Computed values

We ran r²SCAN on rhombohedral SrCaZn2 [#160] and found that its quadrupole coupling size (Ca) is 0.892 MHz and its highest NQR line (Ca) is 0.191 MHz.